Simulation summary

Formula  Space group  Functional  Total spin mag. moment incl. SO coupling [μB per formula unit]
AuPd$_2$RhBa$_6$  R3  r²SCAN  0.55
Sr2Ca6PtAg  Fm-3m  r²SCAN  0.48
AuAgBa$_4$  P4/mmm  r²SCAN  0.38
Bi$_2$Ba$_6$PS  P2$_1$/c  r²SCAN+rVV10  0.96
Gd5CuBi3  P63/mcm  r²SCAN+rVV10  39.74
U$_2$KCs$_2$Si$_4$O$_{14}$  P2/m  r²SCAN+U  0.96
Bi17W3O34  P1  r²SCAN+U  0.96
AcNa$_2$K$_2$O$_4$  C2/m  r²SCAN  0.67
Sr3TaO6  P21/c  r²SCAN  1.00
Sn$_3$Ni$_{12}$Ge  P4/mmm  r²SCAN  0.46
Nb$_5$Te$_8$  P312  r²SCAN+rVV10  0.32
Y2PtGeSi  C2/m  r²SCAN  0.49
SnNbTi$_2$  Ama2  r²SCAN  1.62
Nb$_4$GaTe$_8$  R3m  r²SCAN+rVV10  0.99
Bi$_3$Ba$_9$N$_2$  P$\bar{3}$m1  r²SCAN+rVV10  0.90